First-principles data

Calculations on NbS2Se2W (Cm) with optB88-vdW yield a volume of the unit cell (Z = 2) of 246.8 Å³. With r2SCAN+rVV10, we obtain for PtSSn (P213) a volume of the unit cell (Z = 4) of 231.4 Å³.